Simulation summary

tetragonal Y3CuO (space group P4/mbm) was studied in MACE-MPA-0 (machine-learned potential) (remark: without LO-TO splitting), where its maximum zone-center phonon frequency (no LO-TO splitting) equals 333 1/cm.
orthorhombic Cu2ZrGe (space group Cmcm) was studied in r²SCAN, where its L* (CIELAB colour) equals 78, its CIELAB a* (+ red, − green) equals -1, its b* coordinate in CIELAB colour space equals 3 and its colour coordinate C* (CIELAB) equals 4.
tetragonal CoAg2Cu2 (space group I4/mmm) was studied in PET-OMat-S (machine-learned potential), where its volume per atom equals 14.0 Å3/atom.
AlF3(10-14) (R-3c) grown on SiO2(10-11) (P3_221), lattice match 2 was studied in r2SCAN+rVV10 with HSE06 band edges, where its valence band offset E_v(AlF3) − E_v(SiO2) equals -3.00 eV and its conduction band offset E_c(AlF3) − E_c(SiO2) equals -0.118 eV.
Within r²SCAN, monoclinic Ca2BiInO6 (space group P2_1/c) is found to have a vibrational free energy at 50 K of 57 meV per atom, a vibrational free energy at 100 K of 55 meV per atom, a vibrational free energy at 200 K of 44 meV per atom, a vibrational free energy at 298 K of 25 meV per atom, a vibrational free energy at 600 K of -70 meV per atom and a vibrational free energy at 1000 K of -254 meV per atom.
monoclinic CuS2O5 (space group C2/c) was studied in r2SCAN+rVV10, where its magnitude of the S quadrupole coupling constant equals 37.0 MHz and its frequency of the uppermost S NQR line equals 19.1 MHz.
hexagonal Sc3Pd2Zn3 (space group P-62m) was studied in r²SCAN, where its imaginary dielectric function ε_2 (interband only) at 3 eV equals 8.9 and its imaginary dielectric function ε_2 (interband only) at 5 eV equals 8.8.
rhombohedral Ce4ZrO10 (space group R-3m) was studied in r²SCAN, where its m_e* (DOS) equals 19 m₀, its effective conduction band density of states (300 K) equals 2.1e+21 per cm³, its energy difference between the first and second conduction bands equals 0.01 eV, its effective hole mass equals 3.1 m₀, its effective hole mass for density of states calculations equals 5.6 m₀ and its VB effective density of states at room temperature equals 3.3e+20 per cm³.
triclinic Co2V3W(PO4)6 (space group P1) was studied in r2SCAN+U, where its heat of formation equals -2.36 eV/atom.
ZnP2 (space group Pna21) (at 600 K) was studied in r²SCAN, where its frequency at which the normalised accumulated lattice thermal conductivity reaches 50% equals 47 1/cm and its frequency at which the normalised accumulated lattice thermal conductivity reaches 90% equals 90 1/cm.
Na2PmSmS4 (space group P2/m) was studied in r²SCAN, where its CBM effective mass equals 0.56 m₀.
Within LAK, Rh4CuAl5 (space group P4/mmm) is found to have an electronic density of states near the Fermi level (within about 0.2 eV) of 0.223 states/eV per atom.
monoclinic K2UI2Cl4 (space group C2/m) was studied in r2SCAN+U, where its K-site V_zz equals 0.54 ×10²¹ V/m², its electric field gradient asymmetry η at the potassium nucleus equals 0.18, its magnitude of the K quadrupole coupling constant equals 0.793 MHz, its frequency of the uppermost K NQR line equals 0.399 MHz, its I-site V_zz equals 13.0 ×10²¹ V/m² and its electric field gradient asymmetry η at the iodine nucleus equals 0.17.
tetragonal ZrIr2Zn (space group P4/mmm) (-0.75% biaxial strain in the (110) plane) was studied in HSE06, where its volume per atom equals 15.3 Å3/atom.
Within r2SCAN+rVV10 with HSE06 band edges, a nitrogen dopant on a selenium site (N(Se)) in orthorhombic SrLaAgSe2S (space group Cmcm) (in the growth that favours it most) (remark: further charges may be stable) is found to have a formation energy at the VBM for charge state 0 of 4.26 eV and a formation energy at the VBM for charge state -1 of 4.85 eV.
orthorhombic LaMg6Zn6 (space group Immm) was studied in r²SCAN, where its plasma energy ħω_p along a equals 6.1 eV, its plasma frequency along the b axis equals 4.4 eV and its ω_p (E ∥ c) equals 3.8 eV.